[DFT (PBE)] Rh4BaP12 (Im-3, No. 204): unit cell volume (Z = 2) = 544.7 Å³
[r²SCAN+D4] BOF (P3m1, No. 156): unit cell volume (Z = 1) = 24.06 Å³, volume per atom = 8.020 Å³
[BLYP] SnCs2P2Se6 (P21/c, No. 14): unit cell volume = 1809 Å³, number of formula units Z = 4
[r²SCAN+U] Fe3SbAs2O12 (P2/c, No. 13): unit cell volume = 363.2 Å³, number of atoms in the cell = 36
[PBEsol+D3(BJ)] Te (Pm-3m): unit cell volume (1 atom) = 29.95 Å³
[DFT-LDA] Ba3K (Fm-3m, No. 225): unit cell volume (16 atoms) = 895.1 Å³
[DFT (PBE)] GaCo5Y5 (Cmcm, No. 63): unit cell volume = 845.7 Å³, number of atoms in the cell = 44
[DFT (r2SCAN)] YScO3 (R-3c, No. 167): unit cell volume (hexagonal axes, Z = 6) = 421.5 Å³
[HSE12s] GaAu3Sr2 (Pmm2, No. 25): unit cell volume = 154.6 Å³, number of formula units Z = 1, volume per atom = 25.76 Å³
[optB88-vdW] hcp Hf (P63/mmc): unit cell volume = 44.78 Å³, number of atoms in the cell = 2, volume per atom = 22.39 Å³
[MACE-MPA-0 (machine-learned potential)] LiPt8 (I4/mmm, No. 139): unit cell volume (Z = 2) = 272.8 Å³
[TM] C40 TiSi2: unit cell volume = 124.1 Å³, number of formula units Z = 3
[DFT (PBEsol)] In2Ti5Hf3 (C2, No. 5): unit cell volume = 381.1 Å³, number of formula units Z = 2, volume per atom = 19.05 Å³
[DFT (PBEsol)] Si3NbO8 (Cmmm, No. 65): unit cell volume = 210.4 Å³, number of formula units Z = 2, volume per atom = 8.765 Å³
[SevenNet-0 (machine-learned potential)] CrNaTeS4 (P2/m, No. 10): unit cell volume = 165.2 Å³, number of atoms in the cell = 7
[DFT (r2SCAN)] Zr4Mg5 (I4/mmm, No. 139): unit cell volume (18 atoms) = 409.8 Å³, volume per atom = 22.77 Å³